First-principles data

Calculations on DyNbO4 in C2/c with r²SCAN yield a largest ω_LO among the polar modes of 844 1/cm. Calculations on Zn3In2Te6 in R3 with r2SCAN and r2SCAN+rVV10 yield a largest ω_LO among the polar modes of 206 1/cm. Calculations on AgFe2F8 in C2/m with r2SCAN+U and HSE06 yield a largest ω_LO among the polar modes of 663 1/cm. Calculations on Ga3AlO6 in R-3 with r²SCAN yield a largest ω_LO among the polar modes of 759 1/cm. Calculations on CsC4O3SF9 in P21 with r2SCAN and r2SCAN+rVV10 yield a largest ω_LO among the polar modes of 1338 1/cm. Calculations on Ba2CuGe2O7 in P-421m with r2SCAN and HSE06 yield a largest ω_LO among the polar modes of 832 1/cm. With r2SCAN+U and HSE06, we obtain for CrAsO4 in Imma a largest ω_LO among the polar modes of 998 1/cm. With r2SCAN+U and HSE06, we obtain for Mn2CrTaO6 in R3 a largest ω_LO among the polar modes of 800 1/cm. With r2SCAN and HSE06, we obtain for MgMnN2 in R-3m a largest ω_LO among the polar modes of 717 1/cm. With r²SCAN, we obtain for Ca3Al2O6 in I4/mmm a largest ω_LO among the polar modes of 825 1/cm. Calculations on OsCl4 in Cmmm with r2SCAN+rVV10 and HSE06 yield a largest ω_LO among the polar modes of 394 1/cm. Calculations on Ge8Se7S in P-1 with r2SCAN and r2SCAN+rVV10 yield a largest ω_LO among the polar modes of 291 1/cm.